VASP (PBE-TS) predicts that CAN-type SiO2 at 400 K and 8 bar (Xe alone) has a diffusion barrier of 0.108 RT and a log10(K_H [mmol g⁻¹ bar⁻¹]) of 0.822.